DFT results

r2SCAN+D4 gives ZrAsTe (Immm) a conventional cell volume (Z = 4) of 286.2 Å³.
r2SCAN+rVV10 gives Hf3InC (Pm-3m, #221) a cell volume V (Z = 1) of 90.30 Å³ and a volume per atom of 18.06 Å³.
r²SCAN gives CaBe2Sb2 (P-3m1, #164) a unit-cell volume of 110.9 Å³ and a number of formula units Z of 1.
r²SCAN predicts that Cs3Ta2As4O12Cl (P21/c, #14) has a cell volume of 892.8 Å³ and a number of formula units Z of 2.
r²SCAN predicts that glaserite-type K3LuV2O8 has a volume of the conventional unit cell (14 atoms) of 223.0 Å³.
r²SCAN predicts that infinite-layer CaCuO2 has a conventional cell volume (Z = 1) of 46.48 Å³.
BEEF-vdW predicts that Hf4RuN4 (I4/m, #87) has a unit-cell volume of 226.4 Å³ and a number of atoms in the cell of 18.
r2SCAN+D3(BJ)-ATM predicts that PdCuAl2 (P4/mmm, #123) has a unit-cell volume of 53.86 Å³ and a number of formula units Z of 1.
PET-OMat-S (machine-learned potential) gives LaPdGa2Si (Imm2) a unit cell volume of 193.0 Å³ and a number of atoms in the cell of 10.
GGA-PBEsol predicts that HfSnO4 (R-3m, #166) has a cell volume V (hexagonal axes) of 194.4 Å³ and a number of formula units Z of 3.
r²SCAN predicts that LaInSe2 (Pmc21, #26) has a cell volume V (8 atoms) of 214.5 Å³ and a volume per atom of 26.81 Å³.
GGA-PBE gives LaScSi (I4/mmm) a conventional cell volume of 303.6 Å³ and a number of atoms in the cell of 12.
r²SCAN predicts that NaCaMgInBr6 (R3) has a unit cell volume (hexagonal axes) of 926.1 Å³ and a number of formula units Z of 3.
PET-OMat-S (machine-learned potential) gives Li2MgMnPd4 (R-3m, #166) a unit cell volume (hexagonal axes) of 349.5 Å³ and a number of atoms in the cell of 24.
r²SCAN predicts that YPd5S (P4/mmm) has a volume of the conventional unit cell (Z = 1) of 115.9 Å³ and a volume per atom of 16.56 Å³.
rSCAN gives cinnabar-phase cadmium telluride a unit cell volume (Z = 3) of 189.0 Å³ and a volume per atom of 31.50 Å³.